Compound  Symmetry  System  Functional  Remark  Result  expt.
SnSr2S3F2  Pnma, #62  on the r2SCAN structure  CAM-B3LYP  -  calculated band gap 6.03 eV  SnSr2S3F2 (orthorhombic): band gap = 3.06 eV
Zn4Rh2Sr3  C2/m, #12  -  r²SCAN  -  small-sphere absorption in water over the 400–700 nm range 21 μm²/μm³; small-sphere absorption in water over the 700–1350 nm range 7.7 μm²/μm³  -
InBiTeS2  P21/m, #11  F substituting for Te  r2SCAN+rVV10 with HSE06 band edges  -  (+/−) CTL above the VBM 1.19 eV; (+/−) CTL below the CBM 0.42 eV  -
Fm-3m NiSi2 (110) on I4/mcm CoSn2 (100)  -  -  r2SCAN+rVV10  -  work of separation 1.33 J/m^2; d_min (film–substrate) 2.53 Å; contact potential difference (CPD) 0.266 eV  -
La2FeZnC  P4/mmm  Cd substituting for Zn, 1 in 6  HSE  doubtful: the cells may be in different spin or electronic states, so their differences needn't come from the stated change  substitution energy -7.33 eV  -
Ce2Cr2Si2C  C2/m  -  r²SCAN  -  Ce-5d N(EF) per eV per Ce atom 0.41; Ce-4f N(EF) per eV per Ce atom 1.56; Cr-3d N(EF) per eV per Cr atom 0.43; Si-3p N(EF) per eV per Si atom 0.15; C-2p N(EF) per eV per C atom 0.061  -
ReSc3O  Cmcm, #63  -  r²SCAN  -  formation energy -1.31 eV per atom  -
NpAg2Na2Te4  C2/m, #12  -  r2SCAN+rVV10 shifted to the HSE06 gap  -  calculated blueshift of the absorption onset from the bandgap 0.42 eV; photon energy hν at the 10 per micron onset of direct absorption 1.64 eV; direct absorption coefficient at 589 nm 16 per μm; limiting efficiency of a 0.5-micrometre-thick solar cell based on the direct absorption spectrum 14.6 %  -
RbSeO3F  Pnma, #62  -  r²SCAN  -  2p orbital population per F atom (occupied states) 5.5; mean energy of the filled fluorine 2p states measured from the valence band edge -3.88 eV  -
C8H6N2O2S4  P-1, #2  at 6 GPa  HSE06+D3  -  maximum first-shell N–neighbour separation r_max 1.433 Å; (V − V0)/V0 -22.21 %  -
Sr8N4Se  F-43m  -  PBEsol+D3(BJ)  doubtful: it includes the strain energy of another functional's geometry  formation energy -0.85 eV per atom  -
4H-SiC  -  pair made of antisite Si on the C sublattice and H at an interstitial site  HSE  shallow levels aren't counted  maximum stable defect charge q 1 e; q_min (most negative stable charge) -1 e  -
AlAuY2  Amm2, #38  -  r²SCAN  with spin-orbit coupling  energy relative to competing phases 32 meV atom⁻¹  -
IrB  P63/mmc  -  r²SCAN  -  bulk modulus 335 GPa  -
Ca5Al2Sn5  C2/m  -  r²SCAN  -  DOS at EF with SOC 0.18 per eV per atom  -
HfNiCu2O6  R3, #146  start: HSE06  spin-polarised G0W0 from HSE06 (with r2SCAN+U's spin-orbit coupling added)  -  Eg (HSE06+G0W0+SOC) 2.12 eV; energy of the lowest unoccupied d state above the CBM (G0W0 on HSE06, with SOC) 0.00 eV  -
CrFeO3  R-3, #148  -  r2SCAN+U  -  maximum atomic magnetic moment μ_max 3.90 μ_B; saturation magnetisation μ_0M_s 0.47 T; FM stabilisation energy against the most favourable competing order -143 meV per magnetic atom  -
TiZnO3  Cmc21, #36  -  GGA-PBEsol  -  lowest q = 0 optical phonon frequency ν_opt (minus sign if imaginary) 47.80 1/cm; ⟨ε∞⟩ 6.087; directionally averaged long-wavelength refractive index 2.467  -
Ag2SrSiS4  I222, #23  Li substituting for Sr, in the growth that favours it most  r2SCAN with HSE06 band edges  -  defect formation energy E^f for a mid-gap Fermi level -0.62 eV  -
rocksalt ScSe  Fm-3m, #225  -  r²SCAN  -  electron–phonon coupling constant λ 1.46; relative contribution of the three lowest phonon branches to λ 91 %; superconducting transition temperature 10 K; anisotropic Tc 11 K; McMillan superconducting critical temperature 9.3 K; critical temperature Tc estimated with the Allen–Dynes equation 10 K  -
VMnGa  I4mm  -  MACE-MPA-0 (machine-learned potential)  -  lowest q = 0 optical phonon frequency ν_opt (minus sign if imaginary) 132.9 1/cm  -
C18H15BrO3  P-1, #2  -  r2SCAN+rVV10  -  nearest-neighbour bond length d(C–H) 1.08 Å; nearest-neighbour bond length d(C–O) 1.20 Å; nearest-neighbour spacing d(C–C) 1.38 Å; nearest-neighbour bond length d(C–Br) 2.03 Å  -
AgBSe2  P-1, #2  -  r2SCAN + SOC  The undoped crystal's own electrons and holes change the coefficient by 10 μV/K or more up to 10¹⁸ per cm³ at 900 K, and the second set's often at heavier doping and lower temperature too. Those values hang on the gap, and on giving electrons and holes the same relaxation time. r2SCAN usually makes a gap too narrow. HSE06 gives these bands a gap of 1.67 eV  intrinsic electrical conductivity divided by the relaxation time at 600 K 9.8e-05 ×10¹⁸ per Ω m s; intrinsic electrical conductivity divided by the relaxation time at 900 K 0.0071 ×10¹⁸ per Ω m s  -
SnCu2Ti  P4/mmm, #123  -  HSE  -  density of states within about 0.2 eV of the Fermi energy 0.463 states/eV per atom; mean carrier speed at the Fermi energy 4.758 10⁵ m/s  -
CdDy2Ge2  P4/mbm, #127  hole transport  r2SCAN + SOC  The undoped crystal's own electrons and holes change the coefficient by 10 μV/K or more up to 10²¹ per cm³ at 300 K, up to 10²¹ at 600 K and up to 10²¹ at 900 K, and the second set's often at heavier doping and lower temperature too. Those values hang on the overlap, and on giving electrons and holes the same relaxation time. r2SCAN can close a real gap. In the DFT code and without spin-orbit coupling, HSE06 gives these bands no gap  peak τ-scaled power factor σS²/τ at 300 K 0.0010 ×10¹⁰ W/(m K² s); peak τ-scaled power factor σS²/τ at 600 K 0.11 ×10¹⁰ W/(m K² s); peak τ-scaled power factor σS²/τ at 900 K 0.98 ×10¹⁰ W/(m K² s)  -
AgInP2Se6  P-31c  F on Se's site  r2SCAN+rVV10 with HSE06 band edges  -  (+/−) CTL above the VBM 0.80 eV; (+/−) CTL below the CBM 0.65 eV  -
Ag2HgSiSe4  I-42m  -  HSE06 + SOC  -  intrinsic S at 600 K -557 μV K⁻¹; intrinsic S at 900 K -370 μV K⁻¹  -
interface of CdSSe (Se fraction 0.9375) with GaPSb (Sb fraction 0.9375) on a (110) InAs substrate  -  -  HSE06 + SOC  this method failed a lab check: barrier for electrons  conduction band lineup (GaP0.0625Sb0.9375 measured from CdS0.0625Se0.9375) 0.608 eV  -
Ag2RhY3  Cmmm, #65  -  r²SCAN  -  interband contribution to ε2 at 0.5 eV 53; interband contribution to ε2 at 0.75 eV 24; interband contribution to ε2 at 1 eV 14; interband contribution to ε2 at 1.25 eV 12; interband contribution to ε2 at 1.5 eV 9.5; interband contribution to ε2 at 2 eV 7.1  -
Nb8Ta3  C2/m, #12  -  r²SCAN  -  CIELAB lightness L* 76; a* 2; b* coordinate in CIELAB colour space -3; metric chroma C*ab 4  -
Ag9Ti4C3(0001)  R-3m, #166  -  r²SCAN  -  surface energy per unit area 0.90 J/m^2  -
InTi2Hf3  Cmmm, #65  -  r²SCAN  -  formation energy -0.10 eV per atom  -